crystal & functional & remark & result \\
\hline
film of LaGaO$_{3}$ (110) [Pnma] on BeO (0001)A [P6$_{3}$mc] & r²SCAN+rVV10 with HSE06 band edges & - & valence offset (film less substrate) 3.56 eV; conduction offset (film less substrate) -0.53 eV \\
film of CdCN$_{2}$ (01$\bar{1}$2) [R$\bar{3}$m] on FeP$_{2}$ (010) [Pnnm] & r²SCAN+rVV10 with HSE06 band edges & - & valence offset (film less substrate) -0.934 eV; conduction offset (film less substrate) 1.05 eV \\
P63mc AlN(11-20) on C2/c GdNbO4(010) & r²SCAN+rVV10 with HSE06 band edges & 4f levels left out & valence offset (film less substrate) 1.14 eV; conduction offset (film less substrate) 1.59 eV \\
film of BaTiO$_{3}$ (010) [Amm2] on CuInSe$_{2}$ (110) [I$\bar{4}$2d] & r²SCAN+rVV10 with HSE06 band edges & - & valence offset (film less substrate) -2.68 eV; conduction offset (film less substrate) 0.0955 eV \\
film of BaZrN$_{2}$ (001) [P4/nmm] on Ga$_{2}$O$_{3}$ (100) [C2/m] & r²SCAN+rVV10 with HSE06 band edges & - & valence offset (film less substrate) 2.53 eV; conduction offset (film less substrate) 0.347 eV \\
film of Y$_{2}$Si$_{2}$O$_{7}$ (110) [C2/m] on TaON (11$\bar{1}$) [P2$_{1}$/c] & r²SCAN+rVV10 with HSE06 band edges & - & valence offset (film less substrate) -1.75 eV; conduction offset (film less substrate) 1.79 eV \\
film of La$_{2}$O$_{2}$Te (103) [I4/mmm] on BaZnF$_{4}$ (010) [Cmc2$_{1}$] & r²SCAN+rVV10 with HSE06 band edges & - & valence offset (film less substrate) 5.37 eV; conduction offset (film less substrate) 0.82 eV \\
film of ThO$_{2}$ (111) [Fm$\bar{3}$m] on YOF (0001) [R$\bar{3}$m] & r²SCAN+rVV10 with HSE06 band edges & - & valence offset (film less substrate) -0.226 eV; conduction offset (film less substrate) -0.854 eV \\
film of ZnGeP$_{2}$ (100) [I$\bar{4}$2d] on AlP (100) [F$\bar{4}$3m], coincidence cell 2 & r²SCAN+rVV10 with HSE06 band edges & not checked against measurements & valence offset (film less substrate) 0.74 eV; conduction offset (film less substrate) 0.34 eV \\
film of IrF$_{3}$ (0001) [R$\bar{3}$c] on AlPO$_{4}$ (0001) [P3$_{1}$21] & r²SCAN+rVV10 with HSE06 band edges & - & valence offset (film less substrate) 2.35 eV; conduction offset (film less substrate) -2.26 eV \\
film of CuCl (110) [F$\bar{4}$3m] on CuGaS$_{2}$ (110) [I$\bar{4}$2d] & DFT-HSE06 & this method missed its lab check & valence offset (film less substrate) 0.14 eV; conduction offset (film less substrate) 0.31 eV \\
film of CdS (100) [F$\bar{4}$3m] on PbZrO$_{3}$ (001) [Pbam] & r²SCAN+rVV10 with HSE06 band edges & - & valence offset (film less substrate) -0.42 eV; conduction offset (film less substrate) -1.85 eV \\
film of GaSb (110) [F$\bar{4}$3m] on CdSe (110) [F$\bar{4}$3m] & r²SCAN+rVV10 with HSE06 band edges & - & valence offset (film less substrate) 1.42 eV \\
film of GeO$_{2}$ (110) [P4$_{2}$/mnm] on ZnSe (110) [F$\bar{4}$3m] & r²SCAN+rVV10 with HSE06 band edges & - & valence offset (film less substrate) -3.65 eV; conduction offset (film less substrate) -2.24 eV \\
film of HfSiO$_{4}$ (101) [I4$_{1}$/amd] on ZnSe (110) [F$\bar{4}$3m] & r²SCAN+rVV10 with HSE06 band edges & - & valence offset (film less substrate) -2.52 eV; conduction offset (film less substrate) 2.43 eV \\
film of GaSe (0001) [P$\bar{6}$m2] on UO$_{2}$F$_{2}$ (0001) [R$\bar{3}$m] & r²SCAN+rVV10 with HSE06 band edges & - & valence offset (film less substrate) 3.53 eV; conduction offset (film less substrate) 1.00 eV \\
film of InSb (100) [F$\bar{4}$3m] on LiH (100) [Fm$\bar{3}$m] & r²SCAN+rVV10 with HSE06 band edges & - & valence offset (film less substrate) 2.16 eV; conduction offset (film less substrate) -1.71 eV \\
film of AlAs (110) [F$\bar{4}$3m] on HfO$_{2}$ (110) [Pca2$_{1}$] & r²SCAN+rVV10 with HSE06 band edges & - & valence offset (film less substrate) 3.28 eV; conduction offset (film less substrate) -0.78 eV \\
film of SrMg$_{2}$Sb$_{2}$ (0001) [P$\bar{3}$m1] on Ba$_{4}$Sb$_{2}$O (101) [I4/mmm] & r²SCAN+rVV10 with HSE06 band edges & - & valence offset (film less substrate) -0.225 eV; conduction offset (film less substrate) 0.113 eV \\
film of BeO$_{2}$H$_{2}$ (011) [P2$_{1}$2$_{1}$2$_{1}$] on GeO$_{2}$ (100) [P4$_{2}$/mnm] & r²SCAN+rVV10 with HSE06 band edges & - & valence offset (film less substrate) 0.34 eV; conduction offset (film less substrate) 4.20 eV \\
film of NaTmS$_{2}$ (0001) [R$\bar{3}$m] on BN (0001) [P6$_{3}$/mmc] & r²SCAN+rVV10 with HSE06 band edges & 4f levels left out & valence offset (film less substrate) 3.18 eV; conduction offset (film less substrate) 0.83 eV \\
film of SrS (100) [Fm$\bar{3}$m] on AgInS$_{2}$ (110) [I$\bar{4}$2d] & r²SCAN+rVV10 with HSE06 band edges & - & valence offset (film less substrate) -0.344 eV; conduction offset (film less substrate) 1.62 eV \\
film of ZnSe (111)B [F$\bar{4}$3m] on CdBr$_{2}$ (0001) [P6$_{3}$mc] [4H polytype], coincidence cell 2 & r²SCAN+rVV10 with HSE06 band edges & - & valence offset (film less substrate) 2.79 eV; conduction offset (film less substrate) 1.24 eV \\
film of GaP (110) [F$\bar{4}$3m] on MgTiO$_{3}$ (01$\bar{1}$2) [R$\bar{3}$] & r²SCAN+rVV10 with HSE06 band edges & - & valence offset (film less substrate) 2.90 eV; conduction offset (film less substrate) -0.151 eV \\
film of Ge (110) [Fd$\bar{3}$m] on BaZnO$_{2}$ (10$\bar{1}$2) [P3$_{1}$21], coincidence cell 2 & r²SCAN+rVV10 with HSE06 band edges & - & valence offset (film less substrate) 2.63 eV; conduction offset (film less substrate) -0.681 eV \\
film of RbHgF$_{3}$ (100) [Pm$\bar{3}$m] on RbCaF$_{3}$ (100) [Pm$\bar{3}$m] & r²SCAN+rVV10 with HSE06 band edges & - & valence offset (film less substrate) 2.36 eV; conduction offset (film less substrate) -4.14 eV \\
film of CdSe (110) [F$\bar{4}$3m] on CdS (110) [F$\bar{4}$3m] & r²SCAN+rVV10 & - & valence offset (film less substrate) 0.53 eV \\
film of AgBr (111) [Fm$\bar{3}$m] on AgYTe$_{2}$ (101) [P$\bar{4}$2$_{1}$m] & r²SCAN+rVV10 with HSE06 band edges & - & valence offset (film less substrate) -0.739 eV; conduction offset (film less substrate) -0.232 eV \\
Pnma LaGaO3(001) on Fd-3m Si(110) & r²SCAN+rVV10 with HSE06 band edges & - & valence offset (film less substrate) -4.14 eV; conduction offset (film less substrate) 0.246 eV \\
film of Ga$_{2}$O$_{3}$ (0001) [R$\bar{3}$c] on Xe (111) [Fm$\bar{3}$m] & r²SCAN+rVV10 with HSE06 band edges & - & valence offset (film less substrate) 0.369 eV; conduction offset (film less substrate) -1.97 eV \\
BaTe2(112)/K2PtCl4(201) & r²SCAN+rVV10 with HSE06 band edges & - & valence offset (film less substrate) 2.61 eV; conduction offset (film less substrate) 0.619 eV \\
Fm-3m NaCl(100) on P63/mmc MoSe2(0001) & r²SCAN+rVV10 with HSE06 band edges & - & valence offset (film less substrate) -2.22 eV; conduction offset (film less substrate) 3.06 eV \\